Computed values

We ran HLE17 on Cs2AgAlCl6 in Fm-3m and found that its calculated Eg (direct) is 3.661 eV.

We ran HSE06+D3 on C5H5Cl3Hf in P21/m (at 1.5 GPa) and found that its calculated Eg (direct) is 5.003 eV.

When ordered Mg0.5Zn0.5S0.75Se0.25 in R3m is calculated with HSE06, the calculated Eg (direct) is 2.897 eV.

We ran HSE06 on the (11-20) surface of Ba4N2HBr in R-3m (8.0 Å film) and found that its calculated Eg (direct) is 1.617 eV.

When LiCuS in P63/mmc is calculated with r²SCANh, the calculated Eg (direct) is 2.118 eV.

We ran r²SCANh on Ba2Sr2Ti2Te7Se in P1 (at 2 GPa) and found that its calculated Eg (direct) is 1.557 eV.

We ran r²SCAN50 on Li2RhO2F in P-3m1 and found that its calculated Eg (direct) is 7.574 eV.

We ran EV93 on Bi2CuAgO4 in P-6m2 and found that its calculated Eg (direct) is 1.558 eV.